Computed values

Q: What does r2SCAN+rVV10 give for 2H-NbS2?
A: The energy cost of exfoliation per unit area (ΔE_exf) is 22.9 meV Å⁻².

Q: What does r2SCAN+rVV10 give for C18H18Bi2Br6S4 in P-1?
A: The energy cost of exfoliation per unit area (ΔE_exf) is 13.2 meV Å⁻², the energy cost per atom of exfoliating a layer is 27 meV atom⁻¹ and the ionization potential (IP) of the isolated layer is 5.65 eV.

Q: What does r2SCAN+rVV10 give for SnSO4 in P-1, triclinic?
A: The energy cost of exfoliation per unit area (ΔE_exf) is 23.4 meV Å⁻², the energy cost per atom of exfoliating a layer is 64 meV atom⁻¹ and the interlayer binding energy without relaxation of the isolated layer is 29.4 meV Å⁻².

Task: estimate the r2SCAN+rVV10 result for copper tin chloride (Cu2SnCl6) in R-3, rhombohedral.
Answer: energy cost of exfoliation per unit area (ΔE_exf) 16.3 meV Å⁻², energy cost per atom of exfoliating a layer 62 meV atom⁻¹, ionization potential (IP) of the isolated layer 6.01 eV and monolayer EA 4.96 eV

Q: What does r2SCAN+rVV10 give for InBr2F in Immm?
A: The energy cost of exfoliation per unit area (ΔE_exf) is 12.6 meV Å⁻², the energy cost per atom of exfoliating a layer is 51 meV atom⁻¹, the ionization potential (IP) of the isolated layer is 7.60 eV, the monolayer EA is 4.15 eV and the layer height h from lowest to highest nucleus is 3.73 Å.

Q: What does r2SCAN+rVV10 give for Sb2OSe2 in P4/nmm, tetragonal?
A: The energy cost of exfoliation per unit area (ΔE_exf) is 30.7 meV Å⁻², the monolayer ionization potential is 4.54 eV, the areal magnetization of an isolated monolayer is 0 μB per nm², the theoretical bandgap difference ΔEg (isolated layer minus bulk crystal) is 0.00 eV and the vacuum level difference across the freestanding monolayer is 0.00 eV.

Task: estimate the r2SCAN+rVV10 result for vanadium molybdenum oxide (V2Mo2O11) in R-3m, rhombohedral.
Answer: energy cost of exfoliation per unit area (ΔE_exf) 38.0 meV Å⁻², energy cost per atom of exfoliating a layer 64 meV atom⁻¹, ionization potential (IP) of the isolated layer 8.96 eV, monolayer EA 7.87 eV and layer height h from lowest to highest nucleus 8.84 Å

Task: estimate the r2SCAN+rVV10 result for lead titanium oxide (Pb2Ti3O8) in C2/m, monoclinic.
Answer: energy cost of exfoliation per unit area (ΔE_exf) 34.7 meV Å⁻²